Within r²SCAN, SrAg4Zn (P-6m2) (+2% biaxial strain parallel to (0001)) (remark: doubtful) is found to have a density of states within about 0.2 eV of the Fermi level of 0.409 states/eV per atom.

TaV2Ge2 (P4/mbm) was studied in optPBE-vdW, where its density of states within about 0.2 eV of the Fermi level equals 0.910 states/eV per atom.

Ru5IrNi3 (P31m) was studied in r²SCAN (remark: doubtful: two programs disagree under PBEsol), where its density of states within about 0.2 eV of the Fermi level equals 1.353 states/eV per atom.

The (100) surface of Mo2RhNi (I4/mmm) (3.7 Å film) was studied in GGA-PBEsol, where its density of states within about 0.2 eV of the Fermi level equals 1.138 states/eV per atom.

Y2TeS (R3m) was studied in OFR2, where its density of states within about 0.2 eV of the Fermi level equals 0.179 states/eV per atom and its mean Fermi velocity equals 3.239 10⁵ m/s.

ScZrSnN (P-3m1) was studied in HSE12+SOC, where its density of states within about 0.2 eV of the Fermi level equals 0.249 states/eV per atom.

Within HSE, B4N2PSb (Cm) (-3% biaxial (100) strain at constant perpendicular cell length) is found to have a density of states within about 0.2 eV of the Fermi level of 0.072 states/eV per atom.

Within r²SCAN, Co2ZnSi (P4/mmm) is found to have a density of states within about 0.2 eV of the Fermi level of 0.523 states/eV per atom and a mean Fermi velocity of 2.946 10⁵ m/s.

Within PBEsol+SOC, the (100) PdNi4 surface (C2/m) (10.8 Å thick) is found to have a density of states within about 0.2 eV of the Fermi level of 1.697 states/eV per atom, a largest spin moment on one atom of 0.757 μB and a largest orbital moment on one atom, in size of 0.093 μB.

TaSe4 (P4/mcc) was studied in LDA (remark: doubtful), where its density of states within about 0.2 eV of the Fermi level equals 0.284 states/eV per atom.

Within HSE06+D3(BJ), Hf3Te2 (I4/mmm) (uniaxially strained by +4.5% along [100]) is found to have a density of states within about 0.2 eV of the Fermi level of 0.329 states/eV per atom, an energy relative to the unstrained cell of 18.57 meV/atom and a uniaxial stress, positive in tension of 5.328 GPa.

Within r²SCAN, LuIr4Au (F-43m) (lattice parameters set to LuNi4Au values) is found to have a density of states within about 0.2 eV of the Fermi level of 0.805 states/eV per atom.

Within HSE, NiCu2 (P-3m1) (+2.25% uniaxial strain along [11-20], other dimensions held) is found to have a density of states within about 0.2 eV of the Fermi level of 0.395 states/eV per atom, a mean Fermi velocity of 7.087 10⁵ m/s, an energy relative to the unstrained cell of 3.671 meV/atom and a uniaxial stress, positive in tension of 5.002 GPa.

HgRh2NiC (P4/mmm) was studied in HSE, where its density of states within about 0.2 eV of the Fermi level equals 0.122 states/eV per atom, its shear modulus (Hill average) equals 88.26 GPa, its Young's modulus (Hill average) equals 234.6 GPa, its elastic constant C11 equals 387.0 GPa, its elastic constant C12 equals 164.7 GPa and its elastic constant C13 equals 163.1 GPa.

Within GGA-PBEsol, the (100) LaRhNiSi2 surface (I-4m2) (6.1 Å thick) is found to have a density of states within about 0.2 eV of the Fermi level of 0.757 states/eV per atom.

Co3Ni (Pm-3m) (at 3 GPa) was studied in revTPSS, where its density of states within about 0.2 eV of the Fermi level equals 0.999 states/eV per atom, its mean Fermi velocity equals 3.124 10⁵ m/s, its spin polarisation near the Fermi level equals -70.87 % and its largest spin moment on one atom equals 1.677 μB.

Cu6SiGe (Pmm2) (uniaxially strained by -1% along [100]) was studied in optB88-vdW, where its density of states within about 0.2 eV of the Fermi level equals 0.267 states/eV per atom.

Within r2SCAN-L, Ta2W5 (I4/mmm) is found to have a density of states within about 0.2 eV of the Fermi level of 0.405 states/eV per atom.

indium monoselenide (I4/mmm) (-1% biaxial strain parallel to (110)) was studied in r²SCAN, where its density of states within about 0.2 eV of the Fermi level equals 0.051 states/eV per atom, its energy relative to the unstrained cell equals 2.318 meV/atom and its mean in-plane stress, positive in tension equals -1.489 GPa.

Within HSE, the (010) AgAuS2 surface (C2/m) (3.6 Å thick) is found to have a density of states within about 0.2 eV of the Fermi level of 0.574 states/eV per atom.

Within r2SCAN+D3(BJ), Y3Pd2In3 (P-62m) (-2.4% biaxial strain parallel to (0001)) (remark: doubtful) is found to have a density of states within about 0.2 eV of the Fermi level of 0.636 states/eV per atom and an energy relative to the unstrained cell of 10.38 meV/atom.

Within GGA-PBEsol, the (100) Pd2AuAg2In2 surface (C2/m) (4.6 Å thick) (remark: doubtful) is found to have a density of states within about 0.2 eV of the Fermi level of 0.413 states/eV per atom.

Within r²SCAN, SrIr3Ga2 (P6/mmm) (remark: doubtful) is found to have a density of states within about 0.2 eV of the Fermi level of 0.467 states/eV per atom.

Zr4AuZn3 (P4/mmm) was studied in LDA (VWN), where its density of states within about 0.2 eV of the Fermi level equals 0.660 states/eV per atom.